compound; space group; method; bulk modulus K [GPa]; experiment
IrRh3La2Ge4; P-4m2; DFT-r2SCAN; 129; -
Sc3MnC4; Immm; DFT-r2SCAN; 167; -
MoTa2Ti; P4/mmm; DFT-r2SCAN; 182; -
Pt2La5Ge5; C2/m; DFT-r2SCAN; 72; -
Co5Ni; Cm; DFT-r2SCAN; 225; -
ZnAu2Ba2; Immm; DFT-PBEsol; 40; -
Al2Se2S; Imm2; DFT-r2SCAN; 32; -
iron(II) pyrophosphate; P-1; r2SCAN+U; 110; -
CuCdLa2Si2; P-6m2; PET-OMat-S (machine-learned potential); 72; -
Re3W4CN2; P-6m2; DFT-r2SCAN; 383; -
CoTeI; P21/m; r2SCAN+rVV10; 31; -
Al2Zn2CaGe2; P-3m1; DFT-r2SCAN; 64; -
delafossite palladium cobaltate; -; DFT-r2SCAN; 229; bulk modulus 224 GPa (delafossite, 3rd-order Birch-Murnaghan fit, high-pressure XRD)
zinc-blende gallium antimonide; F-43m; DFT-r2SCAN; 52; bulk modulus 56 GPa (polycrystal, 298 K)
ZnAu2CuSc4; R-3m; DFT-r2SCAN; 103; -
Ga2Rh6B; Fm-3m; DFT-r2SCAN; 231; -